{"compound": "K2ZnO2", "space_group": "I4/mmm, No. 139", "method": "DFT (r2SCAN)", "magnetic moment per formula unit [μB]": 0.00}
{"compound": "Ti2Ru4ZnAl", "space_group": "P4/mmm, No. 123", "method": "DFT (r2SCAN)", "magnetic moment per formula unit [μB]": 0.00}
{"compound": "Ti6AuIn", "space_group": "Pm-3, No. 200", "method": "DFT (r2SCAN)", "magnetic moment per formula unit [μB]": 0.00}
{"compound": "Li2PdBr6", "space_group": "P-31m, No. 162", "method": "r2SCAN+rVV10", "magnetic moment per formula unit [μB]": 0.00}
{"compound": "CsReO3S", "space_group": "Pnma", "method": "DFT (r2SCAN)", "magnetic moment per formula unit [μB]": 0.00}
{"compound": "Ge2SiS6", "space_group": "Ibam, No. 72", "method": "r2SCANh", "magnetic moment per formula unit [μB]": 0.00}
{"compound": "Li6Au2Zn", "space_group": "R-3m, No. 166", "method": "DFT (r2SCAN)", "magnetic moment per formula unit [μB]": 0.00}
{"compound": "Ca7V3N9", "space_group": "P2_1/m, No. 11", "method": "DFT (r2SCAN)", "magnetic moment per formula unit [μB]": 0.00}
{"compound": "Li2B2O5", "space_group": "P21212", "method": "r2SCAN+rVV10", "magnetic moment per formula unit [μB]": 0.00}
{"compound": "Nb3B3C", "space_group": "Cmcm, No. 63", "method": "DFT-PBE", "magnetic moment per formula unit [μB]": 0.00}
{"compound": "Mn2Co5Sb", "space_group": "Amm2, No. 38", "method": "DFT (r2SCAN)", "magnetic moment per formula unit [μB]": 15.49}
{"compound": "Sc3SnB", "space_group": "Pm-3m, No. 221", "method": "DFT (r2SCAN)", "magnetic moment per formula unit [μB]": 0.00}
{"compound": "Ti3TaCo4Ga4", "space_group": "Pmm2, No. 25", "method": "DFT-PBEsol", "remark": "another spin order may be lower", "magnetic moment per formula unit [μB]": 2.13}
{"compound": "SrAgMnCl6", "space_group": "P-31c, No. 163", "method": "r2SCAN+U+rVV10", "magnetic moment per formula unit [μB]": 4.00}
{"compound": "Bi6MoO12", "space_group": "R-3, No. 148", "method": "DFT (r2SCAN)", "magnetic moment per formula unit [μB]": 0.00}
{"compound": "Hf8Ge(CN2)15N2", "space_group": "P1, No. 1", "method": "r2SCANh", "magnetic moment per formula unit [μB]": 0.00}
{"compound": "Ba2SbF", "space_group": "R-3m, No. 166", "method": "r2SCAN+rVV10", "magnetic moment per formula unit [μB]": 0.00}
{"compound": "Cs4MgSb2", "space_group": "R-3m", "method": "r2SCAN+rVV10", "magnetic moment per formula unit [μB]": 0.00}
{"compound": "Fe3(OH)Cl5", "space_group": "Cm, No. 8", "method": "r2SCAN+rVV10", "magnetic moment per formula unit [μB]": 0.00}
{"compound": "CsVMo2O8", "space_group": "P-3m1", "method": "DFT (LDA)", "remark": "other calculations of this phase find no net moment", "magnetic moment per formula unit [μB]": 2.00}
{"compound": "LaCoO3", "space_group": "C2/c, No. 15", "method": "hybrid DFT (HSE06)", "magnetic moment per formula unit [μB]": 2.0}
{"compound": "Cs2LiSbCl6", "space_group": "Fm-3m, No. 225", "method": "r2SCAN+rVV10", "magnetic moment per formula unit [μB]": 0.00}
{"compound": "NaNbF6", "space_group": "R-3, No. 148", "method": "DFT (r2SCAN)", "magnetic moment per formula unit [μB]": 0.00}
{"compound": "MnFe3B4", "space_group": "Pmm2, No. 25", "method": "DFT (r2SCAN)", "magnetic moment per formula unit [μB]": 8.28}